Calculated properties

r2SCAN+rVV10 run on AlNbO4 (space group Pbcn, No. 60) finished: cell volume V (Z = 4) = 239.5 Å³, volume per atom = 9.979 Å³
revPBE run on CsCl-type AgSc finished: cell volume V (Z = 1) = 41.71 Å³, volume per atom = 20.85 Å³
rSCAN run on ZrCo2 (space group Fd-3m) finished: cell volume V = 319.8 Å³, number of formula units Z = 8
r²SCAN run on Sc6Rh30Ge19 (space group P-6, No. 174) finished: cell volume V = 840.9 Å³, number of atoms in the cell = 55
GGA-PBEsol run on Cd3N2 (space group C2/m, No. 12) finished: cell volume V (Z = 6) = 449.1 Å³
r²SCAN run on Al3As2Sb (space group Cmc2_1, No. 36) finished: cell volume V (Z = 4) = 598.8 Å³
optB88-vdW run on Y6ScInN8 (space group P2/m, No. 10) finished: cell volume V = 226.5 Å³, number of formula units Z = 1
HSEsol run on SrMgCu2Si2 (space group P-3m1) finished: cell volume V (Z = 1) = 107.8 Å³, volume per atom = 17.97 Å³
r²SCAN run on Zr5Mn4Fe (space group P4/mmm, No. 123) finished: cell volume V = 185.7 Å³, number of formula units Z = 1, volume per atom = 18.57 Å³
r2SCAN+rVV10 run on Th3O2Te3Cl2 (space group P21/m) finished: cell volume V (20 atoms) = 485.0 Å³
PET-OMAD-S (machine-learned potential) run on HgIn2PbCl4 (space group C2/m, No. 12) finished: cell volume V = 457.0 Å³, number of formula units Z = 2
PET-OMAD-S (machine-learned potential) run on rocksalt PbSe finished: cell volume V (Z = 4) = 227.5 Å³
r²SCAN run on Mg3Pt2 (space group Immm, No. 71) finished: cell volume V (10 atoms) = 176.9 Å³
GGA-PBEsol run on CrRe3Fe2Al2 (space group Fmmm, No. 69) finished: cell volume V (32 atoms) = 410.1 Å³, volume per atom = 12.82 Å³
HISS run on cubic CaGeO3 perovskite finished: cell volume V = 51.07 Å³, number of atoms in the cell = 5, volume per atom = 10.21 Å³
AM05 run on WPd3In2 (space group P4/mmm, No. 123) finished: cell volume V = 97.07 Å³, number of atoms in the cell = 6
GGA-PBEsol run on Al2SiO5 (space group C2/c, No. 15) finished: cell volume V (32 atoms) = 272.6 Å³
r2SCAN+rVV10 run on cubic Be3N2 finished: cell volume V (Z = 16) = 532.8 Å³
PBE+D3(BJ) run on In2Ga4Se3S3 (space group Cm) finished: cell volume V = 587.9 Å³, number of formula units Z = 2
r²SCAN run on ZrPdAuPb (space group F-43m, No. 216) finished: cell volume V (Z = 4) = 316.8 Å³, volume per atom = 19.80 Å³
r²SCAN run on Ba2NiF6 (space group P-3m1, No. 164) finished: cell volume V (Z = 1) = 128.7 Å³
r2SCAN+rVV10 run on ordered KSn0.5Ge0.5Sb (space group R3m, No. 160) finished: cell volume V (hexagonal axes) = 609.1 Å³, number of atoms in the cell = 18, volume per atom = 33.84 Å³
HSE12 run on Mn2FeIn (space group F-43m) (remark: not the ground state; doubtful) finished: cell volume V = 282.1 Å³, number of formula units Z = 4
SevenNet-0 (machine-learned potential) run on MnRu2Bi (space group Fm-3m, No. 225) finished: cell volume V = 259.4 Å³, number of atoms in the cell = 16, volume per atom = 16.21 Å³
GGA-PBEsol run on Ta3TiV2Cu2 (space group Pmm2, No. 25) finished: cell volume V = 119.2 Å³, number of formula units Z = 1, volume per atom = 14.90 Å³
r²SCAN run on InGaCrAlO6 (space group R3, No. 146) finished: cell volume V (hexagonal axes) = 300.1 Å³, number of formula units Z = 3, volume per atom = 10.00 Å³
r2SCAN+rVV10 run on W3MoS4Te4 (space group Cm, No. 8) finished: cell volume V = 544.7 Å³, number of formula units Z = 2
r²SCAN run on CdAl2Te4 (space group P4/nbm, No. 125) finished: cell volume V (14 atoms) = 435.2 Å³
r2SCAN+rVV10 run on ordered CsLiTe0.5Se0.5 (space group P4mm, No. 99) finished: cell volume V (6 atoms) = 188.0 Å³
HSE run on ScAu4 (space group I4/m, No. 87) finished: cell volume V = 177.3 Å³, number of formula units Z = 2, volume per atom = 17.73 Å³
r²SCAN run on ZrMoGe (space group Pnma, No. 62) finished: cell volume V = 209.6 Å³, number of formula units Z = 4
HSE run on Pb2OF2 (space group P42/nmc) finished: cell volume V = 397.0 Å³, number of atoms in the cell = 20